{"formula": "Sc-Mg-Zr compound Sc2Mg6Zr", "sg": "P6/mmm, hexagonal", "xc": "r2SCAN", "Im ε_inter at ħω = 0.5 eV": 60, "Im ε_inter at ħω = 0.75 eV": 46, "Im ε_inter at ħω = 1 eV": 31, "Im ε_inter at ħω = 1.25 eV": 26, "Im ε_inter at ħω = 1.5 eV": 22, "Im ε_inter at ħω = 2 eV": 14}
{"formula": "Ca2PdSi3", "sg": "Fmmm", "xc": "r2SCAN", "Im ε_inter at ħω = 3 eV": 10, "Im ε_inter at ħω = 5 eV": 5.9}
{"formula": "Y-Fe compound YFe", "sg": "R-3m, rhombohedral", "xc": "r²SCAN+rVV10", "Im ε_inter at ħω = 3 eV": 12, "Im ε_inter at ħω = 5 eV": 5.2}
{"formula": "scandium iron copper carbide (Sc2FeCuC)", "sg": "P4/mmm, tetragonal", "xc": "r2SCAN", "Im ε_inter at ħω = 3 eV": 9.6, "Im ε_inter at ħω = 5 eV": 7.2}
{"formula": "Sr-Pt-Cd compound SrPt2Cd4", "sg": "P42/mnm, tetragonal", "xc": "r2SCAN", "Im ε_inter at ħω = 3 eV": 11, "Im ε_inter at ħω = 5 eV": 3.7}
{"formula": "Ag-Zn-Sn compound Ag4Zn2Sn", "sg": "I4/mmm, tetragonal", "xc": "r2SCAN", "Im ε_inter at ħω = 3 eV": 6.5, "Im ε_inter at ħω = 5 eV": 3.3}
{"formula": "Y-Rh-Ga compound Y3Rh4Ga2", "sg": "C2/m, monoclinic", "xc": "r2SCAN", "Im ε_inter at ħω = 3 eV": 13, "Im ε_inter at ħω = 5 eV": 6.9}
{"formula": "Rh-Al compound Rh3Al", "sg": "P63/mmc, hexagonal", "xc": "r2SCAN", "Im ε_inter at ħω = 3 eV": 18, "Im ε_inter at ħω = 5 eV": 6.4}
{"formula": "Hf2ZnGe", "sg": "P21/m", "xc": "r2SCAN", "Im ε_inter at ħω = 0.5 eV": 29, "Im ε_inter at ħω = 0.75 eV": 24, "Im ε_inter at ħω = 1 eV": 20, "Im ε_inter at ħω = 1.25 eV": 19, "Im ε_inter at ħω = 1.5 eV": 15, "Im ε_inter at ħω = 2 eV": 14}
{"formula": "Y-Ni-Cu-Sn compound YNiCuSn", "sg": "F-43m, cubic", "xc": "r2SCAN", "Im ε_inter at ħω = 0.5 eV": 21, "Im ε_inter at ħω = 0.75 eV": 25, "Im ε_inter at ħω = 1 eV": 30, "Im ε_inter at ħω = 1.25 eV": 26, "Im ε_inter at ħω = 1.5 eV": 32, "Im ε_inter at ħω = 2 eV": 20}
{"formula": "Sc4Pt2Zn5", "sg": "P2/m", "xc": "r2SCAN", "Im ε_inter at ħω = 3 eV": 10, "Im ε_inter at ħω = 5 eV": 9.5}
{"formula": "V-Fe-Cu compound VFeCu", "sg": "Cmcm, orthorhombic", "xc": "r2SCAN", "Im ε_inter at ħω = 3 eV": 19, "Im ε_inter at ħω = 5 eV": 8.5}
{"formula": "Nb4Co4Si7", "sg": "I4/mmm", "xc": "r2SCAN", "Im ε_inter at ħω = 0.5 eV": 75, "Im ε_inter at ħω = 0.75 eV": 44, "Im ε_inter at ħω = 1 eV": 35, "Im ε_inter at ħω = 1.25 eV": 29, "Im ε_inter at ħω = 1.5 eV": 23, "Im ε_inter at ħω = 2 eV": 19}
{"formula": "La-Mg-Ag-In compound LaMgAg4In2", "sg": "R-3m, rhombohedral", "xc": "r2SCAN", "Im ε_inter at ħω = 3 eV": 12, "Im ε_inter at ħω = 5 eV": 4.7}
{"formula": "Mg2Rh2In", "sg": "Immm", "xc": "r2SCAN", "Im ε_inter at ħω = 3 eV": 9.0, "Im ε_inter at ħω = 5 eV": 7.2}
{"formula": "yttrium hafnium arsenide (Y4HfAs5)", "sg": "I4/m, tetragonal", "xc": "r2SCAN", "Im ε_inter at ħω = 3 eV": 11, "Im ε_inter at ħω = 5 eV": 9.0}